DFT results

Task: estimate the r²SCAN result for monoclinic Al2 As1 Mn2 (space group C2/m).
Answer: unit cell volume 157.8 Å³, number of formula units Z 2 and volume per atom 15.78 Å³

Q: What does r²SCAN give for Hf8CN4 (space group R-3m)?
A: The unit cell volume (hexagonal axes) is 562.0 Å³ and the number of atoms in the cell is 39.

Q: What does PET-OMAD-S (machine-learned potential) give for tetragonal Pb5 Se1 Te4 (space group I4/mmm)?
A: The unit cell volume is 650.0 Å³, the number of formula units Z is 2 and the volume per atom is 32.50 Å³.

Q: What does PBE give for delta-tungsten mononitride (space group P-6m2)?
A: The unit cell volume is 20.75 Å³ and the number of formula units Z is 1.

Task: estimate the WC result for SrAl (space group C2/m).
Answer: volume of the conventional unit cell (8 atoms) 279.6 Å³

Q: What does HSE06 give for tetragonal B1 C1 Mn4 (space group I422)?
A: The volume of the conventional unit cell is 98.09 Å³ and the number of formula units Z is 2.

Q: What does r²SCAN give for monoclinic Al1 Be2 Ge2 N5 (space group P21)?
A: The cell volume V (20 atoms) is 190.2 Å³.

Task: estimate the r2SCAN+rVV10 result for rhombohedral Cu4 Hf7 S16 (space group R-3m).
Answer: unit-cell volume (hexagonal axes) 1648 Å³ and number of atoms in the cell 81